Simulation summary

| Compound | Space group | System | Method | E_vac − E_F [eV] | measured |
|---|---|---|---|---|---|
| Pr5Ni6In11(010) surface | Cmmm, orthorhombic | Ni termination above 2 Ni | r2SCAN meta-GGA | 3.99 | - |
| CaLa2Sb2(001) surface | I4/mmm, tetragonal | - | r²SCAN+rVV10 | 3.00 | - |
| YB6(110) surface | Pm-3m, cubic | a half-occupied layer of YB2 termination above 2 B | r2SCAN meta-GGA | 3.82 | YB6 (Pm-3m): work function 2.2 eV |
| Pd5Cu2Sb(100) surface | I4/mmm, tetragonal | thickness t = 4.0 Å | r2SCAN meta-GGA | 4.72 | - |